First-principles data

1. orthorhombic WTi2VS8 (Cmm2): GFN1-xTB (tight binding) (remark: doubtful: it relaxed to a cell whose proportions differ from the given one's by over 8%) volume of the conventional unit cell (Z = 2) 439.3 Å³, volume per atom 18.30 Å³
2. Mg3N (P63/mmc): DFT-r2SCAN volume of the conventional unit cell 137.4 Å³, number of atoms in the cell 8
3. tetragonal Zr5Pt (P4/mmm): DFT-r2SCAN volume of the conventional unit cell 130.0 Å³, number of formula units Z 1
4. Ta8V3Mo (I4mm): DFT-PBEsol volume of the conventional unit cell (Z = 2) 392.0 Å³
5. monoclinic ordered Hf0.5Zr0.5Cl4 (P2): PBE+D3(BJ) volume of the conventional unit cell (10 atoms) 274.2 Å³
6. tetragonal Ta2O5 (ditantalum pentoxide) (I4/mmm): SCAN volume of the conventional unit cell (14 atoms) 261.5 Å³
7. tetragonal Ca6SiGeO2 (P4/mmm): DFT (LDA) volume of the conventional unit cell (10 atoms) 195.1 Å³
8. Lu2NS (R3m): DFT-r2SCAN volume of the conventional unit cell (hexagonal axes) 196.2 Å³, number of formula units Z 3, volume per atom 16.35 Å³
9. tetragonal LiBeP (P4/nmm): DFT (LDA) volume of the conventional unit cell 74.39 Å³, number of atoms in the cell 6
10. monoclinic WMo3 (P2/m): MACE-MPA-0 (machine-learned potential) volume of the conventional unit cell 63.05 Å³, number of formula units Z 1
11. BaPtO3 (P63/mmc): OFR2 volume of the conventional unit cell (Z = 2) 150.3 Å³, volume per atom 15.03 Å³
12. trigonal NbW2RuN4 (P3m1): DFT-PBEsol volume of the conventional unit cell 81.06 Å³, number of atoms in the cell 8
13. tetragonal HfZrN2O (I4mm): DFT-HSE06 volume of the conventional unit cell (Z = 2) 173.5 Å³, volume per atom 17.35 Å³
14. cubic Pb2SnTiS6 (Fm-3m): rVV10 volume of the conventional unit cell 950.3 Å³, number of formula units Z 4, volume per atom 23.76 Å³
15. orthorhombic BaGe2NbN5 (P212121): DFT-r2SCAN volume of the conventional unit cell 549.0 Å³, number of atoms in the cell 36
16. orthorhombic HfTaCoNi (Amm2): DFT-PBEsol volume of the conventional unit cell 117.9 Å³, number of atoms in the cell 8
17. orthorhombic LaAu2Pt3 (Cmmm): HSEsol volume of the conventional unit cell 228.7 Å³, number of atoms in the cell 12
18. monoclinic SrZrPb2O7 (C2): vdW-DF3-opt2 volume of the conventional unit cell (Z = 2) 311.0 Å³, volume per atom 14.13 Å³
19. tetragonal Y2ScZrO (P4/mmm): DFT-r2SCAN volume of the conventional unit cell (Z = 1) 108.8 Å³
20. InGaAsSb (P21/m): DFT-PBEsol volume of the conventional unit cell (8 atoms) 189.6 Å³
21. trigonal GeSi2 (P3m1): rev-vdW-DF2 volume of the conventional unit cell 256.8 Å³, number of atoms in the cell 12
22. Mn2SeTe (P3m1): LAK (remark: not the ground state) volume of the conventional unit cell 121.3 Å³, number of atoms in the cell 4
23. orthorhombic Y12Ni5Al (Immm): DFT-r2SCAN volume of the conventional unit cell 886.3 Å³, number of formula units Z 2
24. tetragonal Hf2SnSiO8 (I-4m2): DFT-PBE volume of the conventional unit cell (24 atoms) 294.5 Å³, volume per atom 12.27 Å³